crystal & space group & functional & result \\
\hline
Ni$_4$Ru$_5$ & I4/mmm & OFR2 & density of states within about 0.2 eV of the Fermi level 1.160 states/eV per atom \\
CaMgZn2Cd & I-4m2 & r2SCAN & volume 21.7 Å³ per atom \\